{"compound": "Al2Fe8Si", "space_group": "C2/m", "method": "r²SCAN", "total spin moment [μB/formula unit]": 19.64}
{"compound": "AlFeMn", "space_group": "P4/nmm", "method": "PBEsol+SOC", "remark": "other calculations of this phase find no net moment", "magnetic moment [μB/formula unit]": 1.79}
{"compound": "KCeBe2H8", "space_group": "R-3m", "method": "r²SCAN", "total spin moment [μB/formula unit]": 0.00}
{"compound": "Al4Ni2Fe", "space_group": "R-3m", "method": "r²SCAN", "magnetic moment [μB per formula unit]": 0.00}
{"compound": "Al3FeZr2", "space_group": "P63/mmc", "method": "LDA", "remark": "not the ground state; doubtful", "net magnetic moment per f.u. [μB]": 0.00}
{"compound": "Pd6MoTi", "space_group": "Pmm2", "method": "r²SCAN", "magnetic moment [μB/formula unit]": 0.00}
{"compound": "UCrAgS4", "space_group": "Imma", "method": "r²SCAN", "net magnetic moment [μB/formula unit]": 5.00}
{"compound": "Cr3AlS6", "space_group": "Imm2", "method": "r²SCAN", "remark": "the magnetic order is undecided", "magnetic moment [μB per formula unit]": 3.0}
{"compound": "Zr3AlO", "space_group": "Cmcm", "method": "r²SCAN", "net moment [μB/formula unit]": 0.00}
{"compound": "Fe12SiB5", "space_group": "Immm", "method": "r²SCAN", "net magnetisation [μB per formula unit]": 27.19}
{"compound": "Co3Ca", "space_group": "R-3m", "method": "r²SCAN", "total magnetic moment per formula unit [μB]": 4.69}
{"compound": "Ni7Co", "space_group": "Fm-3m", "method": "r²SCAN", "net moment per formula unit [μB]": 7.17}
{"compound": "rutile HfO2", "space_group": "P42/mnm", "method": "r²SCAN", "total magnetic moment per formula unit [μB]": 0.00}
{"compound": "Pt2YB", "space_group": "P6222", "method": "r²SCAN", "total spin moment [μB/formula unit]": 0.00}
{"compound": "NpB2Ge", "space_group": "R-3m", "method": "HISS", "remark": "another spin order may be lower", "total magnetic moment [μB per formula unit]": 3.72}
{"compound": "MnNi6In", "space_group": "P4/mmm", "method": "r2SCAN+SOC", "total spin moment per formula unit [μB]": 6.46}
{"compound": "hexagonal Co3N", "method": "r²SCAN", "remark": "other calculations of this phase find no net moment", "magnetic moment [μB per formula unit]": 3.71}
{"compound": "1T-VSe2", "method": "BEEF-vdW", "remark": "doubtful: it relaxed to a cell whose proportions differ from the given one's by over 8%", "magnetic moment [μB/formula unit]": 0.82}
{"compound": "SrIr2B2", "space_group": "I4/mmm", "method": "PBE", "net magnetisation [μB per formula unit]": 0.00}
{"compound": "Hg3AsS4Br", "space_group": "P63mc", "method": "r²SCAN", "net magnetic moment [μB per formula unit]": 0.00}
{"compound": "Cs3Cu3P2", "space_group": "R-3m", "method": "r²SCAN", "total magnetic moment [μB/formula unit]": 0.00}
{"compound": "BaCuO2", "space_group": "Cmcm", "method": "r2SCAN+U+rVV10", "net magnetic moment [μB/formula unit]": 0.00}
{"compound": "SrCu2Si2", "space_group": "I4/mmm", "method": "PBEsol", "net moment [μB/formula unit]": 0.00}
{"compound": "Ga2Fe9Ge", "space_group": "I4/mmm", "method": "PBE", "remark": "another spin order may be lower", "total spin moment [μB per formula unit]": 18.20}
{"compound": "LaBaGe", "space_group": "Cmcm", "method": "r²SCAN", "total spin moment [μB per formula unit]": 0.00}
{"compound": "RuSc3C4", "space_group": "Immm", "method": "LDA", "magnetic moment [μB/formula unit]": 0.00}
{"compound": "KNa2(BF4)3", "space_group": "C222", "method": "r2SCAN+rVV10", "magnetic moment [μB/formula unit]": 0.00}
{"compound": "HgCdP4", "space_group": "C2", "method": "r2SCAN+rVV10", "net magnetic moment per f.u. [μB]": 0.00}
{"compound": "MnGe2", "space_group": "I4/mmm", "method": "HISS", "remark": "another spin order may be lower", "total spin moment per formula unit [μB]": 3.84}
{"compound": "S4O12", "space_group": "P-421c", "method": "r2SCAN+D4", "total magnetic moment [μB/formula unit]": 0.00}
{"compound": "Mo2W2ReS9Te", "space_group": "Cm", "method": "r²SCAN", "remark": "another spin order may be lower", "net moment per formula unit [μB]": 0.84}
{"compound": "NbTaN2Br2", "space_group": "Pmm2", "method": "r2SCAN+rVV10", "total magnetic moment [μB per formula unit]": 0.00}